Formula; Method; Interface energy [J/m²]
ZrSi2/Si (110) metal-semiconductor junction, with W segregated at the interface; r²SCAN; 1.26
HfSi on Si(111), with segregated Ca; r²SCAN; 0.73